Calculated properties

Compound & Space group & System & Functional & Remark & Result \\
\hline
AsSeTe$_{2}$Y$_{4}$ & P2/m & (10-1) surface, terminated by Y over TeSe and, on the other side, terminated by Y over AsTe & r2SCAN+rVV10 & - & mean E$_{surf}$ 0.72 J/m²; average tensile surface stress (τ$_{11}$ + τ$_{22}$)/2 1.5 N/m \\
VIrSi & Pnma & - & r2SCAN & - & rigidity modulus 126 GPa; E 315 GPa; Poisson's ratio σ 0.25; crystallographic density D$_{x}$ 10.7 g cm⁻³; incompressibility K 206 GPa; universal elastic anisotropy index 0.12 \\
Ba$_{2}$La$_{2}$O$_{12}$W$_{2}$Zn & R-3 & hole carriers & r2SCAN + spin-orbit coupling & The holes are so heavy that they may hop rather than move in bands, which the calculation assumes & largest ratio of power factor to scattering time at room temperature 12 ×10¹⁰ W/(m K² s); largest ratio of power factor to scattering time at 600 K 15 ×10¹⁰ W/(m K² s); largest ratio of power factor to scattering time at 900 K 13 ×10¹⁰ W/(m K² s) \\
Zr2NiSi & Amm2 & - & r2SCAN & - & density of states at the Fermi level 1.00 per eV per atom \\
hexagonal MoSe$_{2}$(0001)/rhombohedral RbLaO$_{2}$(0001) & - & - & r2SCAN+rVV10 with HSE06 band edges & - & valence band step from RbLaO$_{2}$ to MoSe$_{2}$ -0.28 eV; conduction band step from RbLaO$_{2}$ to MoSe$_{2}$ -3.62 eV \\
AlGaN2 & P-3m1 & - & r2SCAN & - & arithmetic mean of the Voigt and Reuss shear moduli 194.2 GPa; Young's modulus (Voigt–Reuss–Hill average) 466.6 GPa; C11 572.2 GPa; C12 129.6 GPa; C13 75.66 GPa \\
Cs2CrI2Cl2 & Cmce & - & r2SCAN+U+rVV10 & - & effective hole mass along the crystallographic c axis 1.8 m_e; effective hole mass parallel to b 1.8 m_e; a-axis hole effective mass 20 m_e \\
Ba2YFeO6 & Fm-3m & - & r2SCAN+U & - & rigidity modulus 84.4 GPa; E 211 GPa; Poisson's ratio σ 0.25; crystallographic density D$_{x}$ 6.21 g cm⁻³; incompressibility K 142 GPa; universal elastic anisotropy index 0.05 \\
NiO$_{2}$Y & P4/mmm & lattice fixed to that of LaNiO$_{2}$ & r2SCAN & doubtful & C44 11.36 GPa; highest spin moment of any atom 0.940 Bohr magnetons; Poisson's ratio (Voigt–Reuss–Hill average) 0.319 \\
HfPt$_{2}$Rh & P4/mmm & - & r2SCAN & - & interband ε$_{2}$ averaged over 800–2500 nm 22 \\
AlAs0.375Sb0.625/CdSe on ZnTe(110) & - & - & HSE06 + spin-orbit coupling & - & valence band step from CdSe to AlAs$_{0.375}$Sb$_{0.625}$ 1.05 eV; computed band gap E$_{g}$ of AlAs$_{0.375}$Sb$_{0.625}$ 1.47 eV; computed band gap E$_{g}$ of CdSe 1.38 eV \\
O$_{5}$Sr$_{2}$U & P2$_{1}$/c & - & r2SCAN & - & bulk modulus B$_{0}$ 96 GPa \\